Simulation summary

When Cr2SnTeO8 (Cmmm) (temperature: 300) is calculated with HSE06, the 4ph share of the total scattering rate of heat-carrying phonons at 300 K (HSE06 phonon BTE) is 3.0 % and the phonon mean free path at which the normalized cumulative κ_L reaches 0.5 (BTE with HSE06, T = 300 K) is 112.1 nm.